DFT results

Calculations on intermetallic Sr₂Au₂Bi (Immm) with r²SCAN+rVV10 yield a field gradient Vzz (Sr) of 3.48 ×10²¹ V/m², a field gradient's asymmetry (Sr) of 0.17, a quadrupole coupling size (Sr) of 25.7 MHz, a highest NQR line (Sr) of 4.27 MHz, a field gradient Vzz (Bi) of -47.7 ×10²¹ V/m² and a field gradient's asymmetry (Bi) of 0.24.
With r2SCAN, we obtain for Au₆SnSb₂ (gold tin antimonide) (Fdd2) a field gradient Vzz (Sn) of 22.4 ×10²¹ V/m², a field gradient's asymmetry (Sn) of 0.57, a field gradient Vzz (Sb) of 7.46 ×10²¹ V/m², a field gradient's asymmetry (Sb) of 0.54, a quadrupole coupling size (Sb) of 97.9 MHz and a highest NQR line (Sb) of 27.9 MHz.
Calculations on intermetallic HfMn₂ (P6₃/mmc) with r2SCAN yield a field gradient Vzz (Hf) of -4.55 ×10²¹ V/m², a field gradient's asymmetry (Hf) of 0.15, a quadrupole coupling size (Hf) of 370 MHz and a highest NQR line (Hf) of 79.2 MHz.
Calculations on Cs₃Tl₂NpCl₉ (cesium thallium neptunium chloride) (P3̄m1) with r²SCAN+U yield a field gradient Vzz (Tl) of -2.30 ×10²¹ V/m² and a field gradient's asymmetry (Tl) of 0.00.
With r2SCAN, we obtain for Sc₂Ti₄Zn₃N₃ (scandium titanium zinc nitride) (C2/c) a field gradient Vzz (Sc) of 2.64 ×10²¹ V/m², a field gradient's asymmetry (Sc) of 0.13, a quadrupole coupling size (Sc) of 14.1 MHz and a highest NQR line (Sc) of 3.01 MHz.
With r2SCAN, we obtain for BaC2O2N2 (R-3c) a field gradient Vzz (N) of -5.43 ×10²¹ V/m², a field gradient's asymmetry (N) of 0.90, a quadrupole coupling size (N) of 2.68 MHz and a highest NQR line (N) of 2.61 MHz.
With r2SCAN, we obtain for Ag2CdPdF6 (C2/m) a field gradient Vzz (Ag) of -7.91 ×10²¹ V/m², a field gradient's asymmetry (Ag) of 0.14, a field gradient Vzz (Cd) of -10.9 ×10²¹ V/m² and a field gradient's asymmetry (Cd) of 0.71.
With r2SCAN, we obtain for intermetallic Ca₂Ni₂Sn₃ (C2/m) a field gradient Vzz (Ca) of -1.77 ×10²¹ V/m², a field gradient's asymmetry (Ca) of 0.57, a quadrupole coupling size (Ca) of 1.75 MHz, a highest NQR line (Ca) of 0.361 MHz, a field gradient Vzz (Ni) of 3.22 ×10²¹ V/m² and a field gradient's asymmetry (Ni) of 0.98.
Calculations on intermetallic ZrPdZn₂ (Pmmn) with r2SCAN yield a field gradient Vzz (Zr) of 4.31 ×10²¹ V/m², a field gradient's asymmetry (Zr) of 0.17, a quadrupole coupling size (Zr) of 18.4 MHz, a highest NQR line (Zr) of 5.47 MHz, a field gradient Vzz (Pd) of -4.72 ×10²¹ V/m² and a field gradient's asymmetry (Pd) of 0.68.
With r2SCAN, we obtain for BaAgZnGe2 (I-4m2) a field gradient Vzz (Zn) of -1.92 ×10²¹ V/m², a field gradient's asymmetry (Zn) of 0.00, a quadrupole coupling size (Zn) of 5.66 MHz, a highest NQR line (Zn) of 1.70 MHz, a field gradient Vzz (Ge) of 5.94 ×10²¹ V/m² and a field gradient's asymmetry (Ge) of 0.43.
Calculations on Nb2RuB2 (P4/mnc) with r2SCAN yield a field gradient Vzz (Nb) of -3.50 ×10²¹ V/m², a field gradient's asymmetry (Nb) of 0.36, a quadrupole coupling size (Nb) of 27.1 MHz, a highest NQR line (Nb) of 4.47 MHz, a field gradient Vzz (Ru) of -2.62 ×10²¹ V/m² and a field gradient's asymmetry (Ru) of 0.00.
With r2SCAN, we obtain for Pt₈Ga₂As (platinum gallium arsenide) (P4/mmm) a field gradient Vzz (Ga) of -0.23 ×10²¹ V/m², a field gradient's asymmetry (Ga) of 0.00, a quadrupole coupling size (Ga) of 0.948 MHz, a highest NQR line (Ga) of 0.474 MHz, a field gradient Vzz (As) of 1.87 ×10²¹ V/m² and a field gradient's asymmetry (As) of 0.00.
With r2SCAN, we obtain for Ti₄Rh₇Ge₆ (titanium rhodium germanide) (Im3̄m) a field gradient Vzz (Ti) of 8.69 ×10²¹ V/m², a field gradient's asymmetry (Ti) of 0.00, a quadrupole coupling size (Ti) of 51.9 MHz, a highest NQR line (Ti) of 11.1 MHz, a field gradient Vzz (Ge) of 0.96 ×10²¹ V/m² and a field gradient's asymmetry (Ge) of 0.00.
Calculations on C10H20CdN10O10 (P-1) with r²SCAN+rVV10 yield a field gradient Vzz (Cd) of 3.60 ×10²¹ V/m² and a field gradient's asymmetry (Cd) of 0.47.
Calculations on Y2Zr2O7 (C2/m) with r2SCAN yield a field gradient Vzz (Y) of -7.42 ×10²¹ V/m², a field gradient's asymmetry (Y) of 0.31, a field gradient Vzz (Zr) of -4.06 ×10²¹ V/m², a field gradient's asymmetry (Zr) of 0.81, a quadrupole coupling size (Zr) of 17.3 MHz and a highest NQR line (Zr) of 4.71 MHz.
Calculations on LaMg2GeSi (I4mm) with r2SCAN yield a field gradient Vzz (Si) of 4.06 ×10²¹ V/m² and a field gradient's asymmetry (Si) of 0.00.
Calculations on Rb2Na2SeS (P4mm) with r²SCAN+rVV10 yield a field gradient Vzz (Na) of -0.29 ×10²¹ V/m², a field gradient's asymmetry (Na) of 0.54, a quadrupole coupling size (Na) of 0.737 MHz, a highest NQR line (Na) of 0.386 MHz, a field gradient Vzz (Se) of 2.55 ×10²¹ V/m² and a field gradient's asymmetry (Se) of 0.00.
With r2SCAN, we obtain for intermetallic Li₂Tl (Cmcm) a field gradient Vzz (Tl) of -2.26 ×10²¹ V/m² and a field gradient's asymmetry (Tl) of 0.73.
Calculations on RbTbP₄O₁₂ (P2₁/c) with r2SCAN yield a field gradient Vzz (Rb) of -3.29 ×10²¹ V/m², a field gradient's asymmetry (Rb) of 0.47, a quadrupole coupling size (Rb) of 10.6 MHz and a highest NQR line (Rb) of 5.49 MHz.
Calculations on La₂Ir₃PtGe₄ (lanthanum iridium platinum germanide) (P4̄m2) with r2SCAN yield a field gradient Vzz (La) of 5.76 ×10²¹ V/m², a field gradient's asymmetry (La) of 0.22, a quadrupole coupling size (La) of 28.7 MHz and a highest NQR line (La) of 6.11 MHz.
With r2SCAN, we obtain for AgNiTiS₃ (silver nickel titanium sulfide) (P2₁/m) a field gradient Vzz (Ti) of 1.55 ×10²¹ V/m², a field gradient's asymmetry (Ti) of 0.50, a quadrupole coupling size (Ti) of 9.27 MHz and a highest NQR line (Ti) of 1.94 MHz.
Calculations on intermetallic ScRh₂Ga (P4/mmm) with r2SCAN yield a field gradient Vzz (Sc) of -0.09 ×10²¹ V/m², a field gradient's asymmetry (Sc) of 0.00, a quadrupole coupling size (Sc) of 0.453 MHz, a highest NQR line (Sc) of 0.097 MHz, a field gradient Vzz (Rh) of -6.75 ×10²¹ V/m² and a field gradient's asymmetry (Rh) of 0.33.
With r2SCAN, we obtain for YbRh2 (Fd-3m) a field gradient Vzz (Rh) of -3.06 ×10²¹ V/m² and a field gradient's asymmetry (Rh) of 0.07.
Calculations on Cs₂Al₂O(PO₄)₂ (P1̄) with r2SCAN yield a field gradient Vzz (Cs) of 7.08 ×10²¹ V/m², a field gradient's asymmetry (Cs) of 0.65, a quadrupole coupling size (Cs) of 0.587 MHz, a highest NQR line (Cs) of 0.120 MHz, a field gradient Vzz (Al) of -2.42 ×10²¹ V/m² and a field gradient's asymmetry (Al) of 0.07.
With r2SCAN, we obtain for intermetallic La₄PdZn (P4/mcc) a field gradient Vzz (Pd) of -3.70 ×10²¹ V/m², a field gradient's asymmetry (Pd) of 0.00, a quadrupole coupling size (Pd) of 59.0 MHz and a highest NQR line (Pd) of 17.7 MHz.
Calculations on BaInGe₂Se₆ (C2/c) with r²SCAN+rVV10 yield a field gradient Vzz (Ba) of 9.16 ×10²¹ V/m², a field gradient's asymmetry (Ba) of 0.41, a quadrupole coupling size (Ba) of 52.3 MHz, a highest NQR line (Ba) of 26.9 MHz, a field gradient Vzz (In) of -4.99 ×10²¹ V/m² and a field gradient's asymmetry (In) of 0.75.
Calculations on intermetallic Cu₃Au₄Al₂ (C2/m) with r2SCAN yield a field gradient Vzz (Al) of -0.69 ×10²¹ V/m², a field gradient's asymmetry (Al) of 0.16, a quadrupole coupling size (Al) of 2.46 MHz and a highest NQR line (Al) of 0.735 MHz.
With r²SCAN+U, we obtain for Mg₃Cr₃O₈ (magnesium chromium oxide) (R3̄m) a field gradient Vzz (Cr) of -2.18 ×10²¹ V/m², a field gradient's asymmetry (Cr) of 0.93, a quadrupole coupling size (Cr) of 7.89 MHz and a highest NQR line (Cr) of 4.48 MHz.
With r2SCAN, we obtain for Y3Cu2Al (P4/mmm) a field gradient Vzz (Cu) of 0.24 ×10²¹ V/m², a field gradient's asymmetry (Cu) of 0.00, a quadrupole coupling size (Cu) of 1.28 MHz, a highest NQR line (Cu) of 0.641 MHz, a field gradient Vzz (Al) of -1.19 ×10²¹ V/m² and a field gradient's asymmetry (Al) of 0.00.
With r²SCAN+rVV10, we obtain for Zr3NbTe8 (R-3m) a field gradient Vzz (Zr) of -5.43 ×10²¹ V/m², a field gradient's asymmetry (Zr) of 0.34, a quadrupole coupling size (Zr) of 23.1 MHz, a highest NQR line (Zr) of 6.78 MHz, a field gradient Vzz (Nb) of -6.04 ×10²¹ V/m² and a field gradient's asymmetry (Nb) of 0.00.
With r2SCAN, we obtain for DyTiGe (dysprosium titanium germanide) (P4/nmm) a field gradient Vzz (Ti) of -0.48 ×10²¹ V/m², a field gradient's asymmetry (Ti) of 0.00, a quadrupole coupling size (Ti) of 2.86 MHz, a highest NQR line (Ti) of 0.612 MHz, a field gradient Vzz (Ge) of 1.43 ×10²¹ V/m² and a field gradient's asymmetry (Ge) of 0.00.
With r²SCAN+rVV10, we obtain for Cs3RbNa2Bi2 (P3m1) a field gradient Vzz (Rb) of -0.74 ×10²¹ V/m², a field gradient's asymmetry (Rb) of 0.00, a quadrupole coupling size (Rb) of 2.40 MHz and a highest NQR line (Rb) of 1.20 MHz.